Calculated properties

With optB86b-vdW, we obtain for Pd7Pt3Fe2 (No. 12) a density of states within about 0.4 eV of the Fermi energy of 1.103 states/eV per atom, a near-EF spin polarization of -26.09 % and a maximum atom-resolved spin moment of 3.232 μB.
Calculations on MnZr4(PO4)6 (R-3) with r2SCAN meta-GGA yield a mass density of 3.30 g/cc, a formation energy with respect to competing phases of 3 meV atom⁻¹ and an E_coh per atom of 6.17 eV per atom.
With r2SCAN+rVV10, we obtain for Ac3TlSe2 (No. 71) a ΔHf of -1.62 eV per atom.
Calculations on Pt2Sr3O6 (No. 15) with HSE06 hybrid DFT yield a calculated lowest direct bandgap of 3.60 eV, a calculated fundamental gap including spin–orbit effects of 3.55 eV and a calculated SOC-corrected minimum direct gap of 3.55 eV.
In the lab, CdSe (P63mc) shows a density of 5.66 g/cm³ and a cohesive energy of 108.8 kcal/mol, or 2.359 eV per atom. Calculations on hexagonal CdSe with r2SCAN meta-GGA yield a mass density of 5.51 g/cc, a formation energy with respect to competing phases of -416 meV atom⁻¹ and an E_coh per atom of 2.56 eV per atom.
With r2SCAN meta-GGA, we obtain for Ir-193 Moessbauer spectrometry of IrNiFeTa (No. 47) an Ir isomer shift δ (vs. Ir metal) of 1.24 mm/s.
Calculations on lithium incorporated on the magnesium sublattice in beta-V2Mg2O7 (Wyckoff position 2i (0.01, 0.29, 0.08)) with r2SCAN with HSE06 band edges (remark: further charges may be stable) yield a number of unpaired electrons per defect of charge +3 of 0.00, a number of unpaired electrons per defect of charge +2 of 1 and a number of unpaired electrons per defect of charge -1 of 0.00.
With r2SCAN meta-GGA, we obtain for Ti3AlN (Pm-3m) a colour parameter L* of 78, a CIELAB red-green coordinate a* of -6, a b* of 1 and a chroma in the CIE L*a*b* colour space of 6.
Calculations on Tl2HgTcCl8 (P-1) with r2SCAN+rVV10 yield a volume of 28.3 Å3/atom.
Calculations on ZnSeO3 (No. 62) with HSE06 hybrid DFT yield a calculated Eg of 5.20 eV.
With DFT (PBEsol), we obtain for the (100) surface of BaMg2AgGa (I4mm) (9.3 Å film) a calculated Eg of 0.00 eV.
Calculations on Ga2PN (P4/mmm) (+1.2% biaxial strain in the (001) plane) with DFT (PBEsol) yield a lowest optical phonon frequency at Γ (imaginary shown as negative) of -246.7 cm-1.
Calculations on In2Pd4LaSr (No. 187) with r2SCAN meta-GGA yield a G of 28.0 GPa, a Young's modulus of elasticity of 73.4 GPa, a Poisson ratio (ν) of 0.31, a mass density of 8.03 g/cc, a bulk modulus (K) of 59.9 GPa and a universal elastic anisotropy index of 0.36.
Calculations on TiNb2V2B6 (Cmmm) with r2SCAN meta-GGA yield a B0 of 272 GPa.
Calculations on ordered In0.4Ga0.6P0.8Sb0.2 (No. 8) (-1.2% uniaxial strain parallel to [010]) with LAK yield a calculated smallest direct gap of 1.423 eV.
With r2SCAN+U, we obtain for VFeCa2O6 (No. 14) a 46 component of the elastic stiffness tensor in Voigt notation of -0.9 GPa.